Calculations on ZrO2 [P42/nmc] (carriers: holes) with HSE06 yield a hole mass in HSE06, in the lightest direction of 1.04 mₑ, a hole mass in HSE06, in the heaviest direction of 2.67 mₑ, an assured density-of-states mass of the holes in HSE06 of 3.09 mₑ, a complexity factor of the holes in HSE06 of 10.5, an assured complexity factor of the holes in HSE06 of 3.0 and a least vertical distance from the holes' band to the next, near its edge, in HSE06 of 0.00 eV.